First-principles data

| formula | symmetry | functional | result | experimental value |
|---|---|---|---|---|
| Li6YLuAs4 | C2/m | HSE06 | mean interatomic distance between yttrium and its 6 nearest neighbouring atoms 2.957 Å; mean interatomic distance between lutetium and its 6 nearest neighbouring atoms 2.938 Å | - |
| KMnFe2Br8 | P1 | r2SCAN+U+rVV10 | calculated VBM–CBM gap 0.92 eV | - |
| Mg7Au2Sn | I4/mmm | r²SCAN | width of the hyperbolic frequency range 0.00 eV; interband ε2 averaged over 800–2500 nm 29 | - |
| BaMgIn6 | P4/mmm | r²SCAN | optical reflectivity R at 450 nm 67 %; optical reflectivity R at 550 nm 65 %; optical reflectivity R at 633 nm 66 %; optical reflectivity R at 650 nm 66 % | - |
| Hf2TiN2 | C2/m | r²SCAN | avg. Bader charge (Hf) 1.54 e; avg. Bader charge (Ti) 0.89 e; avg. Bader charge (N) -1.98 e | - |
| Tl2PtNp3O12 | R-3m | r²SCAN | mh* (ab plane) 1.8 m₀; c-axis hole effective mass 3.1 m₀ | - |
| YAg6Al4 | P-6m2 | r²SCAN | volume 18.1 Å³ per atom | - |
| CaLaSi3 | Cmcm | r²SCAN | free-carrier plasma frequency 3.12 eV; square root of the mean-square Fermi velocity 4.36 ×10⁵ m/s; ρλ 23.4 ×10⁻¹⁶ Ω m²; minimum plasma frequency 2.34 eV; largest principal value of ωp 4.06 eV; ρλ product along the best axis 14.8 ×10⁻¹⁶ Ω m² | - |
| trigonal SnS2(0001) on top of hexagonal ZnS(10-10) [4H polytype] | - | r2SCAN+rVV10 with HSE06 band edges | valence-band offset (SnS2 minus ZnS) -0.984 eV; conduction-band offset (SnS2 minus ZnS) -2.14 eV | - |
| Mg2V3O8 | C2/m | HSE06 | calculated VBM–CBM gap 2.30 eV | - |
| Na2USiO6 | I4_1/acd | r²SCAN | theoretical density 4.87 g/cm³ | density = 4.85 g/cm³ (single crystal) |
| K6Br5Cl | C2/m | HSE06 | calculated VBM–CBM gap 5.76 eV | - |